First-principles data

Calculations on Ti3Nb2Zn (Cmmm) (on the lattice of Ti3Mo2Zn) with hybrid DFT (HSE06) yield a density of states within about 0.2 eV of the Fermi level of 0.971 states/eV per atom.
Calculations on CaCrF6 (R-3m) (at the lattice parameters of SrCrF6) with DFT (LDA) yield a density of states within about 0.2 eV of the Fermi level of 0.875 states/eV per atom, a spin polarisation near the Fermi level of 100 % and a largest spin moment on one atom of 1.873 μB.
With DFT (r2SCAN), we obtain for Cu3Au-type PdCu3 a density of states within about 0.2 eV of the Fermi level of 0.364 states/eV per atom and a mean Fermi velocity of 7.280 10⁵ m/s.
Calculations on Ta4Mo3Ir (Pmmm) with DFT (PBEsol) yield a density of states within about 0.2 eV of the Fermi level of 0.554 states/eV per atom, a shear modulus (Hill average) of 106.1 GPa, a Young's modulus (Hill average) of 280.3 GPa, a Poisson's ratio (Hill average) of 0.321, a longitudinal speed of sound in a polycrystal of 5.103 km/s and a transverse speed of sound in a polycrystal of 2.622 km/s.
With DFT (LDA), we obtain for TaTiMoPd (P4mm) (at the lattice parameters of HfTiMoPd) a density of states within about 0.2 eV of the Fermi level of 0.839 states/eV per atom and a mean Fermi velocity of 3.353 10⁵ m/s.
Calculations on Cr3Au5 (Cmmm) with optB88-vdW (remark: not the ground state) yield a density of states within about 0.2 eV of the Fermi level of 0.611 states/eV per atom, a spin polarisation near the Fermi level of 37.56 % and a largest spin moment on one atom of 4.003 μB.
Calculations on Zn3Cu (Pmmm) with DFT (r2SCAN) yield a density of states within about 0.2 eV of the Fermi level of 0.239 states/eV per atom, a mean Fermi velocity of 11.41 10⁵ m/s, a Drude plasma energy (mean over directions) of 9.129 eV and a resistivity times mean free path, ρλ (mean over directions) of 8.171 10⁻¹⁶ Ω m².
With hybrid DFT (HSE06), we obtain for LaYSiSe (R3m) (at the lattice parameters of LaYGeSe) a density of states within about 0.2 eV of the Fermi level of 0.141 states/eV per atom.
With hybrid DFT (HSE06), we obtain for the (100) surface plane of Nb4VGa3 (I4/mcm) (10.1-Å-thick slab) a density of states within about 0.2 eV of the Fermi level of 0.586 states/eV per atom.
With hybrid DFT (HSE06), we obtain for Cr3Si-type Ti3Pt (sheared by +3% between the [001] and [110] axes) a density of states within about 0.2 eV of the Fermi level of 0.849 states/eV per atom, an energy relative to the unstrained cell of 1.923 meV/atom and a shear stress of 1.282 GPa.
With hybrid DFT (HSE06), we obtain for ScNi4Cu (F-43m) (at 2 GPa) a density of states within about 0.2 eV of the Fermi level of 0.438 states/eV per atom.
With WC, we obtain for GaS (Fm-3m) a density of states within about 0.2 eV of the Fermi level of 0.425 states/eV per atom and a mean Fermi velocity of 8.641 10⁵ m/s.